Simulation summary

When the rubidium hafnium chloride Rb2HfCl6 in P-3m1 (temperature: 300) is calculated with Boltzmann equation in PET-MAD, on a structure that the potential relaxed and DFT didn't, the mean width of the phonons, as a share of their frequency, at 300 K by the Boltzmann equation in a learned potential is 10.5 %.